[r2SCAN+rVV10 and r2SCAN] wurtzite indium monophosphide [P6_3mc, #186]: strongest infrared line = 302 cm-1, strongest infrared line's intensity = 476 km/mol, total infrared intensity = 752 km/mol, highest polar longitudinal frequency = 343 cm-1; vs experiment: InP (zincblende, F-43m): zone-centre LO phonon = 345 cm⁻¹
[HSE] ZrPt6Cu [P4/mmm, #123]: density of states within about 0.2 eV of the Fermi level = 0.607 states/eV per atom